First-principles data

crystal & symmetry & functional & mean free path at which the normalized cumulative κ$_{ph}$ reaches 0.5 at 300 K in r²SCAN+U BTE calculations [nm] & four-phonon contribution to the total scattering rate of heat-carrying phonons at 300 K (BTE, r2SCAN+U) [%] \\
\hline
RaCu(AsO$_4$)F & P2$_1$2$_1$2$_1$ & r2SCAN+U & 26.6 & 11.4 \\
SnVO$_4$ & Cmmm & r2SCAN+U & 33.6 & 6.0 \\
Ca30FeVO32 & P4/mmm & r2SCAN+U & 332.0 & 5.8 \\
Ca$_2$AgNi$_2$V$_2$O$_8$(AsO$_4$) & I4$_1$/acd & r2SCAN+U & 34.4 & 6.0 \\